Computed values

Task: estimate the r²SCAN+rVV10 result for monolayer PdS2 on TaSe2.
Answer: rigid work of separation 0.286 J/m2, interface distance d 3.17 Å, work function Φ of the contact 5.60 eV and vacuum level (VL) shift due to the added sheet -0.159 eV

Q: What does r²SCAN+rVV10 give for Hf(0001)/1L MoSi2N4?
A: The rigid work of separation is 0.407 J/m2, the work function Φ of the contact is 4.47 eV and the vacuum level (VL) shift due to the added sheet is -0.898 eV.

Task: estimate the r²SCAN+rVV10 result for Ru(10-10)/1L HfS2.
Answer: rigid work of separation 2.058 J/m2, interface distance d 1.683 Å, work function Φ of the contact 4.860 eV and vacuum level (VL) shift due to the added sheet 0.261 eV

Task: estimate the r²SCAN+rVV10 result for Ag(110)/1L ZrS3.
Answer: rigid work of separation 0.702 J/m2, interface distance d 2.47 Å, work function Φ of the contact 4.16 eV and vacuum level (VL) shift due to the added sheet 0.532 eV

Q: What does r²SCAN+rVV10 give for monolayer h-BN on Al(111)?
A: The rigid work of separation is 0.278 J/m2, the interface distance d is 3.704 Å, the work function Φ of the contact is 4.146 eV and the vacuum level (VL) shift due to the added sheet is -0.397 eV.

Task: estimate the r²SCAN+rVV10 result for W(110)/1L PtS2 (remark: the sheet didn't stay whole).
Answer: rigid work of separation 2.524 J/m2, interface distance d 2.14 Å, work function Φ of the contact 4.905 eV and vacuum level (VL) shift due to the added sheet 0.482 eV

Task: estimate the r²SCAN+rVV10 result for VSe2/1L InSe.
Answer: rigid work of separation 0.249 J/m2, interface distance d 3.415 Å, work function Φ of the contact 5.225 eV and vacuum level (VL) shift due to the added sheet -0.100 eV

Task: estimate the r²SCAN+rVV10 result for As(01-12)/1L MoSe2.
Answer: rigid work of separation 0.387 J/m2, interface distance d 3.27 Å, work function Φ of the contact 4.54 eV and vacuum level (VL) shift due to the added sheet -0.0594 eV

Q: What does r²SCAN+rVV10 give for monolayer PdSe2 on In(001) (remark: the sheet didn't stay whole)?
A: The rigid work of separation is 0.696 J/m2, the interface distance d is 2.59 Å, the work function Φ of the contact is 4.05 eV and the vacuum level (VL) shift due to the added sheet is 0.519 eV.

Q: What does r²SCAN+rVV10 give for monolayer PtSe2 on TaS2?
A: The rigid work of separation is 0.301 J/m2, the interface distance d is 3.253 Å, the work function Φ of the contact is 6.136 eV and the vacuum level (VL) shift due to the added sheet is -0.415 eV.

Task: estimate the r²SCAN+rVV10 result for Hf(10-10)/1L HfSe2.
Answer: rigid work of separation 1.87 J/m2, interface distance d 1.96 Å, work function Φ of the contact 3.99 eV and vacuum level (VL) shift due to the added sheet 0.799 eV

Task: estimate the r²SCAN+rVV10 result for Bi(01-12)/1L GeSe.
Answer: rigid work of separation 0.442 J/m2, interface distance d 3.232 Å, work function Φ of the contact 4.155 eV and vacuum level (VL) shift due to the added sheet 0.229 eV

Q: What does r²SCAN+rVV10 give for Al(111)/1L MoSSe (Se side down)?
A: The rigid work of separation is 0.396 J/m2, the interface distance d is 3.331 Å, the work function Φ of the contact is 4.175 eV and the vacuum level (VL) shift due to the added sheet is 0.900 eV.

Q: What does r²SCAN+rVV10 give for monolayer TiS3 on Ta2Se?
A: The rigid work of separation is 0.460 J/m2, the interface distance d is 3.05 Å, the work function Φ of the contact is 3.74 eV and the vacuum level (VL) shift due to the added sheet is 1.24 eV.

Q: What does r²SCAN+rVV10 give for RuO2(110)/1L InSe?
A: The rigid work of separation is 0.385 J/m2, the interface distance d is 2.271 Å, the work function Φ of the contact is 5.464 eV and the vacuum level (VL) shift due to the added sheet is -0.256 eV.

Q: What does r²SCAN+rVV10 give for TiS2/1L SnSe2?
A: The rigid work of separation is 0.245 J/m2, the interface distance d is 3.31 Å, the work function Φ of the contact is 6.00 eV and the vacuum level (VL) shift due to the added sheet is -0.209 eV.

Task: estimate the r²SCAN+rVV10 result for monolayer InSe on Al(110).
Answer: rigid work of separation 0.453 J/m2, interface distance d 2.70 Å and work function Φ of the contact 4.07 eV

Task: estimate the r²SCAN+rVV10 result for Ni(100)/1L MoSe2.
Answer: rigid work of separation 1.430 J/m2, interface distance d 2.179 Å, work function Φ of the contact 5.070 eV and vacuum level (VL) shift due to the added sheet -0.508 eV

Task: estimate the r²SCAN+rVV10 result for TaC(100)/1L ZrNCl.
Answer: rigid work of separation 0.672 J/m2, interface distance d 2.90 Å, work function Φ of the contact 3.64 eV and vacuum level (VL) shift due to the added sheet 1.01 eV

Q: What does r²SCAN+rVV10 give for TiN(110)/1L MoSSe (S side down)?
A: The rigid work of separation is 1.38 J/m2, the interface distance d is 2.47 Å, the work function Φ of the contact is 3.06 eV and the vacuum level (VL) shift due to the added sheet is 0.929 eV.

Task: estimate the r²SCAN+rVV10 result for TiC(100)/1L Sb2Te3.
Answer: rigid work of separation 0.484 J/m2, interface distance d 2.98 Å, work function Φ of the contact 4.65 eV and vacuum level (VL) shift due to the added sheet -0.125 eV

Task: estimate the r²SCAN+rVV10 result for Ni(111)/1L PbI2.
Answer: rigid work of separation 0.601 J/m2, interface distance d 2.539 Å, work function Φ of the contact 4.828 eV and vacuum level (VL) shift due to the added sheet -0.932 eV

Q: What does r²SCAN+rVV10 give for PdBi2/1L MoTe2?
A: The rigid work of separation is 0.349 J/m2, the interface distance d is 3.674 Å, the work function Φ of the contact is 3.835 eV and the vacuum level (VL) shift due to the added sheet is 0.238 eV.

Task: estimate the r²SCAN+rVV10 result for Re(0001)/1L PtS2.
Answer: rigid work of separation 1.89 J/m2, interface distance d 2.22 Å, work function Φ of the contact 5.21 eV and vacuum level (VL) shift due to the added sheet 0.120 eV

Q: What does r²SCAN+rVV10 give for monolayer MoSe2 on Cu(100)?
A: The rigid work of separation is 0.989 J/m2, the interface distance d is 2.40 Å, the work function Φ of the contact is 4.67 eV and the vacuum level (VL) shift due to the added sheet is -0.197 eV.

Q: What does r²SCAN+rVV10 give for VTe2/1L antimonene?
A: The rigid work of separation is 0.234 J/m2, the interface distance d is 3.713 Å, the work function Φ of the contact is 4.825 eV and the vacuum level (VL) shift due to the added sheet is -0.144 eV.

Task: estimate the r²SCAN+rVV10 result for W(111)/1L WS2 (remark: the sheet didn't stay whole).
Answer: rigid work of separation 1.674 J/m2, interface distance d 2.018 Å, work function Φ of the contact 4.226 eV and vacuum level (VL) shift due to the added sheet 0.326 eV

Q: What does r²SCAN+rVV10 give for monolayer TiS3 on Au(100)?
A: The rigid work of separation is 0.699 J/m2, the interface distance d is 2.707 Å, the work function Φ of the contact is 5.149 eV and the vacuum level (VL) shift due to the added sheet is -0.166 eV.

Q: What does r²SCAN+rVV10 give for monolayer WSSe (S side down) on 1T-TaSe2?
A: The rigid work of separation is 0.294 J/m2, the interface distance d is 3.357 Å and the work function Φ of the contact is 4.827 eV.

Task: estimate the r²SCAN+rVV10 result for monolayer GaSe on W(111) (remark: the sheet didn't stay whole).
Answer: rigid work of separation 3.806 J/m2, interface distance d 1.811 Å, work function Φ of the contact 4.239 eV and vacuum level (VL) shift due to the added sheet 0.737 eV

Q: What does r²SCAN+rVV10 give for Cu(111)/1L SnO?
A: The rigid work of separation is 1.262 J/m2, the interface distance d is 2.312 Å, the work function Φ of the contact is 4.895 eV and the vacuum level (VL) shift due to the added sheet is -1.186 eV.

Q: What does r²SCAN+rVV10 give for ZrSiSe/1L SnS2?
A: The rigid work of separation is 0.249 J/m2, the interface distance d is 3.345 Å, the work function Φ of the contact is 4.905 eV and the vacuum level (VL) shift due to the added sheet is 0.330 eV.